MgCrF5 [C2/c]
functional: r²SCAN+U and HSE06
highest polar longitudinal frequency: 760 cm-1

K6 O7 Ti2 [P2_1/c]
functional: r²SCAN
largest Pockels coefficient: 0.00 pm/V
largest n3r: 0.00 pm/V
largest n3r over the permittivity along the field: 0.00 pm/V

Ba3 O9 Os1 Ru2 [R-3m], 189Os Mössbauer parameters
functional: r²SCAN
isomer shift against a source of ¹⁸⁹Ir (Os): -0.12 mm/s

Ga1 Ni1 Pt1 Sc1 [P-6m2]
functional: r²SCAN
electrons per atom (filled shells, Sc 3d): 1.8
band centre from the Fermi level (filled shells, Sc 3d): -2.35 eV
electrons per atom (filled shells, Ni 3d): 8.9
band centre from the Fermi level (filled shells, Ni 3d): -1.68 eV
electrons per atom (filled shells, Pt 5d): 9.0
band centre from the Fermi level (filled shells, Pt 5d): -3.78 eV

amorphous W78Co13Mo9
functional: r²SCAN
remark: a learned potential made the glass
density: 16.962 g/cm³
mean coordination: 12.733
mean bond length: 2.837 Å
formation energy: 0.392 eV/atom

Pt1 Rh3 [I4/mmm]
functional: r²SCAN
volume: 14.1 Å³/atom

Ba2 Ca1 Sb2 [Ibam]
functional: r²SCAN+rVV10
quadrupole coupling size (Ca): 1.55 MHz
highest NQR line (Ca): 0.330 MHz
field gradient Vzz (Sb): 3.40 ×10²¹ V/m²
field gradient's asymmetry (Sb): 0.90
quadrupole coupling size (Sb): 44.7 MHz
highest NQR line (Sb): 12.0 MHz

Ge1 Pd1 S1 [Pca2_1]
functional: r²SCAN + SOC
remark: The undoped crystal's own electrons and holes change the coefficient by 10 μV/K or more up to 10¹⁸ per cm³ at 300 K, up to 10¹⁹ at 600 K and up to 10²⁰ at 900 K, and the second set's often at heavier doping and lower temperature too. Those values, of which some even have their sign reversed, hang on the gap, and on giving electrons and holes the same relaxation time. r2SCAN usually makes a gap too narrow. HSE06 gives these bands a gap of 0.46 eV
undoped Seebeck coefficient (c, 300 K): -356 μV/K
undoped Seebeck coefficient (c, 600 K): -211 μV/K
undoped Seebeck coefficient (c, 900 K): -159 μV/K

S6 Se2 Te2 W5 [P-6]
functional: r²SCAN with independent particles and HSE06's gap, at long wavelengths
long-wave birefringence by independent particles: 0.649
long-wave refractive index by independent particles: 3.54

Au3 Sc2 Zr1 [P2/m]
functional: r²SCAN
volume: 19.5 Å³/atom

C14H15BrINO2 [P-1]
functional: r²SCAN+rVV10
field gradient Vzz (N): -6.77 ×10²¹ V/m²
field gradient's asymmetry (N): 0.60
quadrupole coupling size (N): 3.35 MHz
highest NQR line (N): 3.01 MHz
field gradient Vzz (I): 113 ×10²¹ V/m²
field gradient's asymmetry (I): 0.08

51R-silicon carbide [R3m]
functional: r²SCAN
static dielectric constant: 10.0
lab value: SiC (hexagonal, P63mc): static permittivity 10 (300 K)